DFT results

1T-hafnium diselenide (P3̄m1, no. 164), conduction-band electrons by PBEsol on HSE06 bands with spin–orbit coupling (remark: The power factor isn't converged with the carriers' mesh of wavevectors) => density of states mass of all valleys at 300 K 1.7 m_e, effective density of states at 300 K 5.5 ×10¹⁹ per cm³, modelled Seebeck coefficient at 1e18 per cm3 at 300 K -520 μV/K, modelled highest power factor at 300 K 12 μW/(cm K²), electronic permittivity 10.4, static permittivity 46.5
RhScF₆ (R3̄, no. 148), conduction-band electrons by PBEsol on HSE06 bands (remark: The power factor isn't converged with the carriers' mesh of wavevectors; At their thermal speed the carriers would travel less than 0.5 nm between collisions, so transport in bands, which the calculation assumes, doesn't hold) => density of states mass of all valleys at 300 K 10 m_e, effective density of states at 300 K 82 ×10¹⁹ per cm³, modelled Seebeck coefficient at 1e18 per cm3 at 300 K -710 μV/K, modelled highest power factor at 300 K 12 μW/(cm K²), electronic permittivity 2.60, static permittivity 6.4